First-principles data

At the DFT (r2SCAN) level, Sc4Pd2CuAg [No. 166] shows a volume of 18.1 Å³/atom.